Simulation summary

perovskite GaO3Y, O monovacancy by r2SCAN, against HSE06's band edges → depth of the V_O donor level below the conduction band edge 2.19 eV, deepest defect level measured from the nearest band edge 2.38 eV, acceptor ionization energy 5.35 eV